Simulation summary

Compound, Space group, System, Functional, Remark, Result
monoclinic KTi5S8, C2/m, -, r²SCAN, -, enthalpy of formation -1.66 eV atom⁻¹
cubic TaMnRuSn, F-43m, -, r2SCAN shifted to the HSE06 gap, -, "direct absorption coefficient at 589 nm 8.0 per μm; ideal solar cell efficiency η (thickness L = 0.5 μm, direct absorption) 9.7 %"
F-43m AlAs(110) on Fd-3m MgAl2O4(110), -, -, r2SCAN+rVV10 with HSE06 band edges, -, valence band discontinuity ΔE_v (positive if higher in the film) 3.80 eV; conduction band discontinuity ΔE_c (positive if higher in the film) -1.49 eV
rhombohedral Sc4Ni2PtZn, R-3m, -, r²SCAN, -, imaginary part of the interband dielectric function at 3 eV 8.5; imaginary part of the interband dielectric function at 5 eV 9.1
monoclinic MgPd2F8, C2/m, -, r²SCAN, -, bulk modulus B 62 GPa
trigonal YZr3Zn8, P3m1, -, r²SCAN, -, magnetic moment at the Y site 0.34 μB
monoclinic TlBeCl3, C2/m, -, r2SCAN+rVV10, -, energy above the convex hull 0.0 meV per atom; E_coh 3.58 eV atom⁻¹; volumetric mass density 4.42 g/cm^3; formation energy E_f calculated with spin–orbit coupling (SOC) -1.511 eV atom⁻¹
glassy Ge0.4Te0.37Se0.23, -, -, r2SCAN+rVV10, a learned potential made the glass, high-frequency relative permittivity (ε_∞) 14.1; static permittivity ε_s 27.3
monoclinic NiMnP2O7, C2, -, r2SCAN+U, -, calculated minimum vertical gap between the valence and conduction bands 3.54 eV
monoclinic SrSb2F10, Cc, -, r2SCAN+rVV10, -, energy above the convex hull 9 meV per atom; E_coh 4.21 eV atom⁻¹; volumetric mass density 4.57 g/cm^3; formation energy E_f calculated with spin–orbit coupling (SOC) -2.940 eV atom⁻¹
ZrMoS4, Cm, -, r2SCAN+D3(BJ), without LO-TO splitting, maximum zone-center phonon frequency (no LO-TO splitting) 390 1/cm
triclinic Ag2BiCuF8, P-1, -, r²SCAN, "has imaginary modes; may be too low, without LO-TO splitting", maximum phonon wavenumber 525 1/cm
rutile GeO2, P42/mnm, +2% uniaxial strain along [001], r²SCAN, -, strain energy 4.823 meV per atom; uniaxial stress (tension positive) 8.647 GPa
tetragonal ScMgZr2C, P4/mmm, -, r²SCAN, -, unscreened Drude ħω_p 3.09 eV; minimum unscreened ħω_p over polarizations 2.86 eV; lowest-energy plasmon 15.26 eV; fraction of incident sunlight absorbed by an opaque specimen 52 %; luminous transmittance of a 10 nm thick film 26 %; width of the hyperbolic frequency range 0.00 eV
La3SnSb, Cmmm, -, r2SCAN+rVV10, -, maximum ρλ over the transport axes 128 ×10⁻¹⁶ Ω m²
diamond-cubic Ge, Fd-3m, S_Ge-Bi_Ge, HSE06, a level of Bi_Ge–S_Ge(0) may be missing, "E_b (neutral pair from neutral constituents, energy released on pairing) 1.28 eV"
YbAg, Pm-3m, -, r²SCAN, without LO-TO splitting, maximum zone-center phonon frequency (no LO-TO splitting) 105 1/cm
rhombohedral YInTe2, R-3m, -, r2SCAN+rVV10, -, imaginary part of the interband dielectric function at 3 eV 22; imaginary part of the interband dielectric function at 5 eV 12
Ba3DyRu2O9, P63/mmc, -, r2SCAN shifted to the HSE06 gap, -, long-wavelength index of refraction 2.43; ε_inf 5.92; refractive index at a wavelength of 589 nm 2.30; Δn (long-wavelength limit) 0.340; optical anisotropy Δn (589 nm) 0.763; energy at which direct absorption first reaches 1 per micrometre 1.72 eV
(001)-oriented tetragonal Ba3Mo2O7 surface, I4/mmm, "terminated by O over Ba, from the bulk band edges", HSE06, -, E_vac − E_VBM 1.87 eV
hexagonal HfCu2Zn3, P63/mmc, -, r²SCAN, -, shear modulus of elasticity 49.9 GPa; elastic modulus 132 GPa; Poisson's ratio 0.33; volumetric mass density 9.63 g/cm^3; bulk modulus −V(∂P/∂V) 126 GPa; Ranganathan–Ostoja-Starzewski anisotropy index 0.01
Li2Hg2PSb, R3m, on the lattice of Li2Cd2PSb, SevenNet-0 (machine-learned potential), -, frequency of the lowest Γ-point optical mode (negative values denote imaginary frequencies) 26.02 1/cm
(110)-oriented cubic Ti3Bi surface, Pm-3n, terminated by Ti over Ti and Ti, r²SCAN, -, work function 3.43 eV
monoclinic BaYGaS4, P21/m, -, r2SCAN+rVV10, -, band-gap shift per unit pressure -49.0 meV/GPa; calculated volume deformation potential of the band gap a_V 2.14 eV; calculated a_V (lowest direct gap) 0.56 eV; bulk modulus −V(∂P/∂V) 43.7 GPa
orthorhombic CoAu2CuSn2, Immm, "+1.5% [100] uniaxial strain, lateral dimensions fixed", PBEsol, not the ground state, magnetization M 0.15 Bohr magnetons per atom
Cs2Cr(SO4)2·6H2O, P21/c, -, r2SCAN+U, -, E_VBM − E_VBM(opposite spin) 3.07 eV; E_CBM(opposite spin) − E_CBM 0.37 eV
rhombohedral Li2LaAtO6, R-3, -, r²SCAN, -, energy above the convex hull 41 meV per atom; volumetric mass density 5.71 g/cm^3; formation energy E_f calculated with spin–orbit coupling (SOC) -1.672 eV atom⁻¹
CsPu3F9, Amm2, -, r2SCAN shifted to the HSE06 gap, -, refractive index n_a at 589 nm 1.74; refractive index n_b at 589 nm 0.56; RI at 589 nm (along c) 0.61
monoclinic RhCoNi2Pt2, Cm, -, MACE-MPA-0 (machine-learned potential), -, bulk modulus B 219 GPa
ZnNi3O4, I4/mmm, -, r2SCAN+U, -, magnetization M 0.00 Bohr magnetons per atom
rhombohedral Bi8Se9, R-3m, -, r2SCAN+rVV10, -, N(E_F) 0.043 per eV per atom
triclinic BaV3O8, P-1, temperature: 300 K, r2SCAN+U, -, median mean free path of heat-carrying phonons 13 nm; median heat-carrier speed 2.5 km/s; median τ_ph (heat carriers) 5.5 ps